DFT results

Formula & Symmetry & Method & Remark & Unit cell volume (10 atoms) [Å³] \\
\hline
Sr2SnMnO6 & P-3m1 & CHGNet 0.3.0 (machine-learned potential) & not the ground state & 146.1 \\